Computed values

r2SCAN meta-GGA predicts that AuCa6Sr2 in No. 225 has a hull distance of 23 meV atom⁻¹, an atomization energy per atom of 2.37 eV/atom, a density of states at the Fermi level of 0.86 per eV per atom, a band-structure Sommerfeld coefficient γ_band of 18.18 mJ/(mol K²), a theoretical density of 2.64 g/cm³ and an energy of formation including the spin-orbit interaction of -0.208 eV/atom.
r2SCAN meta-GGA gives CrFe2Ni in No. 119 a hull distance of 141 meV atom⁻¹, an atomization energy per atom of 4.29 eV/atom, a density of states at the Fermi level of 0.66 per eV per atom, a band-structure Sommerfeld coefficient γ_band of 6.20 mJ/(mol K²) and a theoretical density of 7.89 g/cm³.
r2SCAN meta-GGA gives Ca4GeZn3 in No. 166 a hull distance of 99 meV atom⁻¹, an atomization energy per atom of 2.43 eV/atom, a density of states at the Fermi level of 0.65 per eV per atom, a band-structure Sommerfeld coefficient γ_band of 12.24 mJ/(mol K²) and a theoretical density of 3.70 g/cm³.
r2SCAN+rVV10 predicts that Ba3PdSr in No. 31 has a hull distance of 10 meV atom⁻¹, an atomization energy per atom of 2.88 eV/atom, a density of states at the Fermi level of 0.49 per eV per atom, a band-structure Sommerfeld coefficient γ_band of 5.80 mJ/(mol K²) and a theoretical density of 3.94 g/cm³.